Computed values

- NiSiO3 (No. 148): PBEsol+U+SOC (remark: other calculations of this phase find no net moment) total magnetic moment 2.00 μB/formula unit
- Cu2MgSiSeS3 (No. 8): r2SCAN total magnetic moment 0.00 μB/formula unit
- CuTa2O6 (Cmmm): r2SCAN (remark: another spin order may be lower) total magnetic moment 1.00 μB/formula unit
- Ba2BiIrO6 (No. 2): r2SCAN total magnetic moment 0.00 μB/formula unit
- CuMnTeO5F (No. 33): HSE06 total magnetic moment 0.00 μB/formula unit
- Mn2Ni3RuGa2 (R3m): r2SCAN total magnetic moment 9.85 μB/formula unit
- inverse Heusler Fe2CoGe: WC total magnetic moment 5.00 μB/formula unit
- Hf5CrN6 (No. 12): HSE06 (remark: not the ground state) total magnetic moment 2.75 μB/formula unit
- Zr6CuAu2 (No. 69): PBEsol total magnetic moment 0.00 μB/formula unit
- BaNb7O9 (No. 123): PBEsol total magnetic moment 0.00 μB/formula unit
- Rh6NiCu (No. 12): PBEsol total magnetic moment 1.10 μB/formula unit
- Mn3Ge2 (No. 166): r2SCAN total magnetic moment 0.00 μB/formula unit
- Zr4TiZn7 (No. 2): r2SCAN total magnetic moment 0.00 μB/formula unit
- Sr4CoAu (P4/mmm): r²SCAN+SOC (remark: another spin order may be lower) total magnetic moment 0.81 μB/formula unit
- BaSrCaH4Br2 (No. 129): r2SCAN total magnetic moment 0.00 μB/formula unit
- Pb2MnSiO6 (No. 11): r²SCAN+U (remark: the magnetic order is undecided) total magnetic moment 3.0 μB/formula unit